Computed values

## InMg2O6W [P1]
r²SCAN+U results
vibrational Helmholtz free energy at 50 K: 69 meV per atom
vibrational Helmholtz free energy at 100 K: 67 meV per atom
vibrational Helmholtz free energy at 200 K: 60 meV per atom
vibrational Helmholtz free energy at 298 K: 45 meV per atom
vibrational Helmholtz free energy at 600 K: -35 meV per atom
vibrational Helmholtz free energy at 1000 K: -197 meV per atom

## BaO6TeV [P-31c]
DFT-r2SCAN results
vibrational Helmholtz free energy at 50 K: 68 meV per atom
vibrational Helmholtz free energy at 100 K: 66 meV per atom
vibrational Helmholtz free energy at 200 K: 56 meV per atom
vibrational Helmholtz free energy at 298 K: 38 meV per atom
vibrational Helmholtz free energy at 600 K: -51 meV per atom
vibrational Helmholtz free energy at 1000 K: -224 meV per atom

## MgP4 [P21/c]
DFT-r2SCAN results
vibrational Helmholtz free energy at 50 K: 53 meV per atom
vibrational Helmholtz free energy at 100 K: 51 meV per atom
vibrational Helmholtz free energy at 200 K: 41 meV per atom
vibrational Helmholtz free energy at 298 K: 22 meV per atom
vibrational Helmholtz free energy at 600 K: -75 meV per atom
vibrational Helmholtz free energy at 1000 K: -260 meV per atom

## AlNd3NiS7 [P6_3]
DFT-r2SCAN results
vibrational Helmholtz free energy at 50 K: 38 meV per atom
vibrational Helmholtz free energy at 100 K: 35 meV per atom
vibrational Helmholtz free energy at 200 K: 18 meV per atom
vibrational Helmholtz free energy at 298 K: -8 meV per atom
vibrational Helmholtz free energy at 600 K: -131 meV per atom
vibrational Helmholtz free energy at 1000 K: -353 meV per atom

## N2Si [Pa-3]
DFT-r2SCAN results
vibrational Helmholtz free energy at 50 K: 124 meV per atom
vibrational Helmholtz free energy at 100 K: 124 meV per atom
vibrational Helmholtz free energy at 200 K: 123 meV per atom
vibrational Helmholtz free energy at 298 K: 119 meV per atom
vibrational Helmholtz free energy at 600 K: 83 meV per atom
vibrational Helmholtz free energy at 1000 K: -13 meV per atom

## H3ISr2 [P-3m1]
DFT-r2SCAN results
vibrational Helmholtz free energy at 50 K: 82 meV per atom
vibrational Helmholtz free energy at 100 K: 78 meV per atom
vibrational Helmholtz free energy at 200 K: 62 meV per atom
vibrational Helmholtz free energy at 298 K: 40 meV per atom
vibrational Helmholtz free energy at 600 K: -61 meV per atom
vibrational Helmholtz free energy at 1000 K: -247 meV per atom

## Ba3KNbO6 [R-3c]
DFT-r2SCAN results
vibrational Helmholtz free energy at 50 K: 47 meV per atom
vibrational Helmholtz free energy at 100 K: 44 meV per atom
vibrational Helmholtz free energy at 200 K: 29 meV per atom
vibrational Helmholtz free energy at 298 K: 5 meV per atom
vibrational Helmholtz free energy at 600 K: -107 meV per atom
vibrational Helmholtz free energy at 1000 K: -314 meV per atom

## CaNa2O7P2 [P-1]
DFT-r2SCAN results
vibrational Helmholtz free energy at 50 K: 83 meV per atom
vibrational Helmholtz free energy at 100 K: 81 meV per atom
vibrational Helmholtz free energy at 200 K: 71 meV per atom
vibrational Helmholtz free energy at 298 K: 55 meV per atom
vibrational Helmholtz free energy at 600 K: -29 meV per atom
vibrational Helmholtz free energy at 1000 K: -192 meV per atom

## FeC6H2O4N2·2H2O [P-1]
r²SCAN+rVV10 results
vibrational Helmholtz free energy at 50 K: 177 meV per atom
vibrational Helmholtz free energy at 100 K: 176 meV per atom
vibrational Helmholtz free energy at 200 K: 170 meV per atom
vibrational Helmholtz free energy at 298 K: 160 meV per atom
vibrational Helmholtz free energy at 600 K: 107 meV per atom
vibrational Helmholtz free energy at 1000 K: -4 meV per atom

## F6SrV2 [P-31m]
r²SCAN+U results
vibrational Helmholtz free energy at 50 K: 47 meV per atom
vibrational Helmholtz free energy at 100 K: 45 meV per atom
vibrational Helmholtz free energy at 200 K: 32 meV per atom
vibrational Helmholtz free energy at 298 K: 9 meV per atom
vibrational Helmholtz free energy at 600 K: -99 meV per atom
vibrational Helmholtz free energy at 1000 K: -300 meV per atom

## CdGa4Sb4S [R3m]
r²SCAN+rVV10 results
vibrational Helmholtz free energy at 50 K: 27 meV per atom
vibrational Helmholtz free energy at 100 K: 22 meV per atom
vibrational Helmholtz free energy at 298 K: -36 meV per atom
vibrational Helmholtz free energy at 600 K: -184 meV per atom
vibrational Helmholtz free energy at 1000 K: -440 meV per atom

## TlCdCl3 [Pnma]
r²SCAN+rVV10 results
vibrational Helmholtz free energy at 50 K: 21 meV per atom
vibrational Helmholtz free energy at 100 K: 13 meV per atom
vibrational Helmholtz free energy at 200 K: -16 meV per atom
vibrational Helmholtz free energy at 298 K: -56 meV per atom
vibrational Helmholtz free energy at 600 K: -223 meV per atom
vibrational Helmholtz free energy at 1000 K: -504 meV per atom

## Mg2N4SiTi [Pmn2_1]
DFT-r2SCAN results
vibrational Helmholtz free energy at 50 K: 88 meV per atom
vibrational Helmholtz free energy at 100 K: 88 meV per atom
vibrational Helmholtz free energy at 200 K: 83 meV per atom
vibrational Helmholtz free energy at 298 K: 73 meV per atom
vibrational Helmholtz free energy at 600 K: 11 meV per atom
vibrational Helmholtz free energy at 1000 K: -124 meV per atom

## MnS3Y [Pnma]
DFT-r2SCAN results
vibrational Helmholtz free energy at 50 K: 37 meV per atom
vibrational Helmholtz free energy at 100 K: 34 meV per atom
vibrational Helmholtz free energy at 200 K: 18 meV per atom
vibrational Helmholtz free energy at 298 K: -7 meV per atom
vibrational Helmholtz free energy at 600 K: -129 meV per atom
vibrational Helmholtz free energy at 1000 K: -348 meV per atom

## BeCdSe2 [Pmc2_1]
DFT-r2SCAN results
vibrational Helmholtz free energy at 50 K: 38 meV per atom
vibrational Helmholtz free energy at 100 K: 34 meV per atom
vibrational Helmholtz free energy at 200 K: 15 meV per atom
vibrational Helmholtz free energy at 298 K: -14 meV per atom
vibrational Helmholtz free energy at 600 K: -144 meV per atom
vibrational Helmholtz free energy at 1000 K: -374 meV per atom

## ordered CdTe0.5S0.5 [R3m]
r²SCAN+rVV10 results
vibrational Helmholtz free energy at 50 K: 23 meV per atom
vibrational Helmholtz free energy at 100 K: 15 meV per atom
vibrational Helmholtz free energy at 200 K: -13 meV per atom
vibrational Helmholtz free energy at 298 K: -52 meV per atom
vibrational Helmholtz free energy at 600 K: -215 meV per atom
vibrational Helmholtz free energy at 1000 K: -492 meV per atom